DFT results

Formula; Symmetry; Method; Remark; Result
Gd2CoGe2; C2/m, monoclinic; DFT (r2SCAN); -; total magnetic moment 0.00 μB/formula unit
Ba2FeSnO6; P4/mmm, tetragonal; DFT (PBE); other calculations of this phase find no net moment; total magnetic moment 3.70 μB/formula unit
Fe7GaN2; P4/mmm, tetragonal; SCAN; another spin order may be lower; total spin moment 17.34 μB per formula unit
WMoCo6; P-6m2; DFT (r2SCAN); other calculations of this phase find no net moment; net magnetic moment 3.66 μB/formula unit
WNi3Cu2; Amm2, orthorhombic; DFT (r2SCAN); -; net moment per formula unit 0.00 μB
MgCdGe2P4; I-4; r²SCAN+rVV10; -; magnetic moment per formula unit 0.00 μB
KAgS; Cmcm, orthorhombic; r²SCAN+rVV10; -; total magnetic moment 0.00 μB per formula unit
VSnS4; P2/c, monoclinic; DFT (LDA); another spin order may be lower; net magnetic moment 0.90 μB/formula unit
Cs2SiF6; Fm-3m; hybrid DFT (HSE06); -; magnetic moment 0.00 μB per formula unit
Rb2ZrF6; P-3m1, trigonal; r²SCAN+rVV10; -; total spin moment 0.00 μB/formula unit
double perovskite Sr2CrRuO6; Fm-3m, cubic; r²SCAN+rVV10; -; M_tot per f.u. 0.00 μ_B
Sc3Ag; Imma, orthorhombic; DFT (r2SCAN); -; total moment μ_tot 0.00 μB per formula unit
NaLi3Ta4O12; Im-3, cubic; r²SCAN+rVV10; -; magnetic moment per formula unit 0.00 μB
AuCrSe2; P-3m1; RPBE; another spin order may be lower; net magnetic moment 3.06 μB/formula unit
LaTh3Cr8Si8; P4/mmm, tetragonal; DFT (PBEsol); -; net moment per formula unit 0.00 μB
Fe5Co3; Im-3m, cubic; DFT (LDA); -; net moment per formula unit 17.82 μB
TaSn2; Fddd, orthorhombic; DFT (r2SCAN); -; total magnetic moment per formula unit 0.00 μB
Mn2Al; P-62m, hexagonal; DFT (PBEsol); another spin order may be lower; net moment per formula unit 2.8 μB
Ni3In; Pm-3m; HISS; -; magnetic moment per formula unit 1.37 μB
Mg2Cu2SiGeO8; Imm2, orthorhombic; DFT (PBEsol); another spin order may be lower; total spin moment per formula unit 2.00 μB
Ba2ScRuO6; Fm-3m, cubic; rMS-RPBEl; not the ground state; M_tot per f.u. 3.0 μ_B
K2MnF5; P4/mmm, tetragonal; r²SCAN+U; -; total moment μ_tot 0.00 μB per formula unit
ThUPt2; Pmmn, orthorhombic; DFT (r2SCAN); -; total magnetic moment per formula unit 0.00 μB
Zr3VS8; R-3m; rVV10; another spin order may be lower; total spin moment per formula unit 1.00 μB
TcSi23O48; P1, triclinic; DFT (r2SCAN); the magnetic order is undecided; net magnetic moment 3.00 μB per formula unit
MnRu3Ge4; R3, rhombohedral; DFT (r2SCAN); another spin order may be lower; magnetic moment 3.98 μB per formula unit
Lu2SiCl2; R-3m, rhombohedral; r²SCAN+D4; -; magnetic moment 0.00 μB per formula unit
C6H14Cl4CoP2; P21/c; r²SCAN+rVV10; another spin order may be lower; magnetic moment 3.00 μB per formula unit
Fe2Pd3Pt2Ni; Pmm2; DFT (r2SCAN); another spin order may be lower; total magnetic moment 8.23 μB/formula unit
Ba2Sc2O5; P4/mbm; DFT (r2SCAN); -; net moment 0.00 μB/formula unit
TaCoNi2; Pmmn, orthorhombic; DFT (r2SCAN); -; total spin moment per formula unit 0.00 μB
Mn3Pb; P63/mmc, hexagonal; DFT (r2SCAN); another spin order may be lower; magnetic moment 11.98 μB per formula unit